DFT-r2SCAN predicts that the scandium cobalt phosphide Sc₂CoP (P2₁/m) has an electric field gradient (EFG) V_zz at cobalt nuclei of 9.01 ×10²¹ V/m², a η_Q(Co) of 0.20, a Co quadrupolar coupling magnitude of 91.6 MHz, a position of the highest-frequency peak in the cobalt NQR spectrum of 19.5 MHz, an electric field gradient (EFG) V_zz at phosphorus nuclei of 1.24 ×10²¹ V/m² and a η_Q(P) of 0.96.